First-principles data

crystal & symmetry & system & method & result \\
\hline
intermetallic Ca$_3$Ni$_2$Sn$_2$ & Pbcm, #57 & - & r²SCAN & principal EFG component V$_{zz}$ at the Ni site 3.55 ×10²¹ V/m²; Ni quadrupolar asymmetry parameter η$_Q$ 0.62; magnitude of e²qQ/h at the Ni site 13.9 MHz; max. NQR freq. (Ni) 7.40 MHz \\
CaSn2Se2S & Amm2 & - & r²SCAN & ΔE$_f$ -1.05 eV/atom \\
intermetallic LaAuSn & F-43m, #216 & - & r²SCAN & energy separation between the two highest valence bands 0.00 eV \\
AsCl$_5$Fr$_2$ & I4mm, #107 & neutral chlorine vacancy (VCl) (site 1 of 2), cell size N$_{atoms}$ = 32 & N12 & total magnetization of the cell 1 μ_B; largest on-site spin moment 0.389 μ_B \\